Simulation summary

| compound | space group | system | functional | remark | result |
|---|---|---|---|---|---|
| Na2Li2SrP2 | R-3m | - | MACE-MPA-0 (machine-learned potential) | - | frequency of the lowest Γ-point optical mode (negative values denote imaginary frequencies) 93.79 cm^-1 |
| orthorhombic ScCu₅Au₆ | Cmmm | - | r2SCAN meta-GGA | - | distance between the nearest copper and gold atoms 2.66 Å; distance between the nearest scandium and gold atoms 2.77 Å |
| beta-Ga₂O₃ | C2/m | Zn-Zn pair (Zn_Ga–Zn_Ga) | HSE06 hybrid DFT | the host may rearrange around Zn_Ga–Zn_Ga(+1) | (+1/0) charge transition level above the VBM 1.00 eV; (+1/0) charge transition level below the CBM 3.19 eV |
| monoclinic Gd₂O₂(SO₄) | C2/c | - | r²SCAN shifted to the HSE06 gap | - | refractive index n (λ → ∞) 1.83; electronic dielectric constant 3.36; optical constant n at 589 nm 1.85; Δn (long-wavelength limit) 0.046; optical birefringence at 589 nm 0.049; Abbe value 69 |